Q: What does r2SCAN meta-GGA give for Sc3NiC4 (space group Immm)?
A: The magnetic moment is 0.00 μB/formula unit.

Task: estimate the TM result for RuPt2Ni2Co5 (space group P4mm) (remark: another spin order may be lower).
Answer: total magnetic moment 11.93 μB per formula unit

Task: estimate the r2SCAN meta-GGA result for nitrate of soda (space group P2/c).
Answer: magnetic moment 0.00 μB/formula unit

Q: What does r2SCAN+D4 give for Ag2PtF6 (space group R-3)?
A: The total spin moment per formula unit is 0.00 μB.

Task: estimate the r2SCAN meta-GGA result for Ti4IrCo (space group P4/mmm) (remark: other calculations of this phase find no net moment).
Answer: magnetic moment 0.53 μB per formula unit

Task: estimate the r2SCAN meta-GGA result for Th2Rh (space group I4/mcm).
Answer: total magnetic moment per formula unit 0.00 μB

Task: estimate the r2SCAN+U result for KFe2F7 (space group Cmc21).
Answer: net magnetic moment per formula unit 0.00 μB

Q: What does HSEsol give for Al2TeS2 (space group R3m)?
A: The magnetic moment is 0.00 μB per formula unit.

Task: estimate the r2SCAN+rVV10 result for Hg2SnCl6 (space group R-3).
Answer: total spin moment per formula unit 0.00 μB

Q: What does r2SCAN+D4 give for arsenic(V) chloride (space group R3m)?
A: The magnetic moment per formula unit is 0.00 μB.

Task: estimate the r2SCAN+U result for Fe3Te3O9(TeO3) (space group P21/c).
Answer: magnetic moment 0.00 μB per formula unit

Task: estimate the r2SCAN meta-GGA result for Ba2YbPuO6 (space group C2/m).
Answer: total magnetic moment per formula unit 4.0 μB

Task: estimate the r2SCAN meta-GGA result for U2IrC2 (space group I4/mmm).
Answer: net moment 2.7 μB per formula unit

Q: What does r2SCAN meta-GGA give for MgNi (space group P4/nmm) (remark: the magnetic order is undecided)?
A: The magnetic moment is 0.00 μB/formula unit.

Q: What does r2SCAN meta-GGA give for VRh18Zn10B8 (space group P4/mbm) (remark: the magnetic order is undecided)?
A: The magnetic moment is 0.84 μB per formula unit.

Task: estimate the r2SCAN meta-GGA result for LiAl3 (space group P63/mmc).
Answer: total magnetic moment 0.00 μB per formula unit